DFT results

[PBE] TaB4 (P4/mbm): volumetric mass density = 7.95 g/cm^3, decomposition energy ΔE_d (compound minus competing phases) = 539 meV/atom, E_coh per atom = 6.48 eV/atom, total DOS at the Fermi energy = 0.30 per eV per atom
[r2SCAN] BaPbTi2O6 (I4mm): volumetric mass density = 6.84 g/cm^3, E_coh per atom = 6.10 eV/atom
[r2SCAN] BaPdF4 (No. 140): volumetric mass density = 5.11 g/cm^3, decomposition energy ΔE_d (compound minus competing phases) = -10 meV/atom, E_coh per atom = 4.43 eV/atom [measured: density 5.17 g/cm³ (KBrF4 type, pycnometry)]
[PBEsol] Pt2CuAl (I-4m2): volumetric mass density = 14.40 g/cm^3, average distance from each atom to its closest neighbor = 2.647 Å, unit-cell parameter a = 3.743 Å, lattice constant c = 7.911 Å, mean bond length between the Pt site and its 12 nearest neighbours = 2.698 Å
[r2SCAN+U+rVV10] WTc3N4Cl8 (C2): volumetric mass density = 4.29 g/cm^3, decomposition energy ΔE_d (compound minus competing phases) = 130 meV/atom
[r2SCAN+U+rVV10] CrVF5 (No. 15): volumetric mass density = 3.87 g/cm^3, decomposition energy ΔE_d (compound minus competing phases) = 48 meV/atom
[r2SCAN+rVV10] CuCd2InSe4 (No. 121): volumetric mass density = 5.69 g/cm^3, decomposition energy ΔE_d (compound minus competing phases) = 8 meV/atom, E_coh per atom = 3.15 eV/atom
[r2SCAN+rVV10] Cs2AgCrCl6 (No. 164): volumetric mass density = 3.84 g/cm^3, decomposition energy ΔE_d (compound minus competing phases) = 15 meV/atom, E_coh per atom = 3.41 eV/atom
[r2SCAN] K2O2 (potassium peroxide) (No. 71): volumetric mass density = 2.41 g/cm^3, decomposition energy ΔE_d (compound minus competing phases) = -91 meV/atom, E_coh per atom = 3.03 eV/atom [measured: K2O2 (Cmce): density 2.4 g/cm³]
[r2SCAN+rVV10] BiSb3O6 (No. 2): volumetric mass density = 6.73 g/cm^3, decomposition energy ΔE_d (compound minus competing phases) = 16 meV/atom, E_coh per atom = 4.23 eV/atom
[r2SCAN] Sm4Mg13Ni4Cd3 (Cmmm): volumetric mass density = 4.83 g/cm^3, decomposition energy ΔE_d (compound minus competing phases) = 33 meV/atom, total DOS at the Fermi energy = 0.51 per eV per atom
[r2SCAN+rVV10] CoTeO4 (No. 14): volumetric mass density = 6.30 g/cm^3, decomposition energy ΔE_d (compound minus competing phases) = 27 meV/atom, E_coh per atom = 4.35 eV/atom
[r2SCAN] BaGaH5 (P63mc): volumetric mass density = 3.63 g/cm^3, E_coh per atom = 2.62 eV/atom
[PBE] PuRu2Si2 (No. 139): volumetric mass density = 9.87 g/cm^3, decomposition energy ΔE_d (compound minus competing phases) = -92 meV/atom, E_coh per atom = 5.90 eV/atom, total DOS at the Fermi energy = 1.71 per eV per atom
[r2SCAN] LaLuF6 (C2/m): volumetric mass density = 7.03 g/cm^3, decomposition energy ΔE_d (compound minus competing phases) = 65 meV/atom, E_coh per atom = 6.08 eV/atom
[r2SCAN+rVV10] MgWO4 (magnesium tungstate) (No. 13): volumetric mass density = 6.25 g/cm^3, decomposition energy ΔE_d (compound minus competing phases) = 65 meV/atom, E_coh per atom = 6.23 eV/atom [measured: density 6.89 g/cm³]
[r2SCAN] NaLuF4 (sodium lutetium fluoride) (No. 143): volumetric mass density = 6.56 g/cm^3, decomposition energy ΔE_d (compound minus competing phases) = -41 meV/atom, E_coh per atom = 5.44 eV/atom
[r2SCAN+U] RbHgFeF6 (No. 216): volumetric mass density = 4.99 g/cm^3, decomposition energy ΔE_d (compound minus competing phases) = 41 meV/atom
[r2SCAN] NaLiMnS2 (P3m1): volumetric mass density = 2.62 g/cm^3, decomposition energy ΔE_d (compound minus competing phases) = -17 meV/atom, E_coh per atom = 3.69 eV/atom
[r2SCAN+rVV10] NaInS2 (No. 166): volumetric mass density = 4.07 g/cm^3, decomposition energy ΔE_d (compound minus competing phases) = -82 meV/atom, E_coh per atom = 3.60 eV/atom
[PBE] Eu2AuAs (No. 225): volumetric mass density = 9.25 g/cm^3, decomposition energy ΔE_d (compound minus competing phases) = 60 meV/atom, E_coh per atom = 3.49 eV/atom, total DOS at the Fermi energy = 0.22 per eV per atom
[r2SCAN] HfRhGe (No. 62): volumetric mass density = 11.99 g/cm^3, decomposition energy ΔE_d (compound minus competing phases) = -83 meV/atom, E_coh per atom = 6.16 eV/atom, total DOS at the Fermi energy = 0.64 per eV per atom
[r2SCAN] Ti2TcRu (No. 225): volumetric mass density = 8.40 g/cm^3, E_coh per atom = 6.18 eV/atom, total DOS at the Fermi energy = 0.664 per eV per atom
[r2SCAN+rVV10] RbPt2Br5 (C2/c): volumetric mass density = 6.19 g/cm^3, decomposition energy ΔE_d (compound minus competing phases) = 145 meV/atom, E_coh per atom = 3.20 eV/atom